Computed values

## TiCoO3 [R-3, no. 148]
PBE0 results
unit cell volume (hexagonal axes, Z = 6): 307.8 Å³

## Al3In2As5 [Imm2]
TM results
conventional cell volume (20 atoms): 491.3 Å³
volume per atom: 24.56 Å³

## In3PdIrTi3 [P-6, no. 174]
HSE06 hybrid DFT results
unit cell volume: 142.5 Å³
number of atoms in the cell: 8
volume per atom: 17.82 Å³

## Sn2PbCaTeS3 [C2/m, no. 12]
MACE-MPA-0 (machine-learned potential) results
volume of the conventional unit cell: 892.9 Å³
number of atoms in the cell: 32

## Sn2Cd3TeI4Br4 [P3m1, no. 156]
r²SCAN+rVV10 results
cell volume: 476.6 Å³
number of atoms in the cell: 14
volume per atom: 34.04 Å³

## MgHg2S2Se [I-4m2, no. 119]
DFT (PBEsol) results
unit cell volume (12 atoms): 306.9 Å³

## CuMgO2 [P4/mmm, no. 123]
r²SCAN+D3(BJ) results
unit cell volume (Z = 1): 39.29 Å³
volume per atom: 9.822 Å³

## BiBa2SbO6 [Fm-3m, no. 225]
r2SCAN meta-GGA results
unit-cell volume (40 atoms): 631.8 Å³

## AgNa2Br2Cl [I4/mmm, no. 139]
r²SCAN+rVV10 results
unit-cell volume (Z = 2): 284.8 Å³

## Ag2Co3Ti2 [R3m, no. 160]
r2SCAN meta-GGA results
unit cell volume (hexagonal axes, 21 atoms): 304.0 Å³

## GaMgLu [P-62m, no. 189]
r2SCAN meta-GGA results
unit-cell volume (9 atoms): 190.8 Å³
volume per atom: 21.20 Å³

## AsPN2Cl4 [Cm, no. 8]
PET-MAD-S 1.6+D3(BJ) (machine-learned potential) results
conventional cell volume: 375.6 Å³
number of formula units Z: 2
volume per atom: 23.48 Å³

## Ga3NbTi4 [I4/mcm, no. 140]
SevenNet-0 (machine-learned potential) results
unit cell volume (Z = 4): 534.3 Å³

## Bi2PtSr [P4/nmm, no. 129]
r²SCAN+rVV10 results
unit cell volume (8 atoms): 225.3 Å³

## MnSe [P63/mmc, no. 194]
optB88-vdW results
remark: not the ground state; doubtful
unit cell volume (4 atoms): 79.91 Å³
volume per atom: 19.98 Å³

## zinc-blende AlP
DFT (PBE) results
conventional cell volume: 166.9 Å³
number of formula units Z: 4
volume per atom: 20.86 Å³

## B2 WMo [Pm-3m]
PET-OMat-S (machine-learned potential) results
unit-cell volume: 31.95 Å³
number of atoms in the cell: 2
volume per atom: 15.98 Å³

## ReCs2FBr5 [I4mm, no. 107]
SevenNet-l3i5 (machine-learned potential) results
remark: not the ground state
volume of the unit cell (18 atoms): 659.4 Å³
volume per atom: 36.63 Å³

## V3Si4Ge2 [C2, no. 5]
r2SCAN meta-GGA results
volume of the unit cell (Z = 2): 236.3 Å³
volume per atom: 13.13 Å³

## Bi3ErO6 [R-3, no. 148]
HSE06 hybrid DFT results
cell volume (hexagonal axes): 1039 Å³
number of atoms in the cell: 60

## Sc2Nb3 [I4/mmm]
DFT (PBE) results
unit cell volume: 203.3 Å³
number of atoms in the cell: 10
volume per atom: 20.33 Å³

## Pt8GeSi3 [Pm]
DFT (PBEsol) results
unit-cell volume (12 atoms): 176.3 Å³

## Cr2TaCN2 [Amm2, no. 38]
DFT (PBE) results
cell volume V: 110.3 Å³
number of atoms in the cell: 12
volume per atom: 9.191 Å³

## MoPbCaSrO6 [Pc, no. 7]
r2SCAN meta-GGA results
cell volume: 284.6 Å³
number of atoms in the cell: 20

## In5AlSb6 [Pm]
SevenNet-0 (machine-learned potential) results
unit-cell volume: 425.3 Å³
number of atoms in the cell: 12
volume per atom: 35.44 Å³

## C8H16N4S2 [P-1, no. 2]
r²SCAN+rVV10 results
cell volume: 543.6 Å³
number of atoms in the cell: 60

## NaPO3NH3 [P63]
r2SCAN meta-GGA results
unit cell volume: 171.2 Å³
number of formula units Z: 2
volume per atom: 9.510 Å³

## SnLa6P2Te3 [C2/m, no. 12]
r²SCAN+rVV10 results
volume of the unit cell (Z = 2): 767.8 Å³

## Ca3BN3 [P4/mmm, no. 123]
SevenNet-0+D3(BJ) (machine-learned potential) results
unit cell volume: 99.93 Å³
number of formula units Z: 1

## Mg5S2Se2Te [I-4m2, no. 119]
DFT (PBE) results
cell volume V: 531.7 Å³
number of atoms in the cell: 20

## RbCsIBr [Imm2, no. 44]
DFT (PBEsol) results
cell volume: 757.3 Å³
number of atoms in the cell: 16
volume per atom: 47.33 Å³

## rock-salt InN
PET-OMAD-S (machine-learned potential) results
unit cell volume: 100.6 Å³
number of formula units Z: 4
volume per atom: 12.58 Å³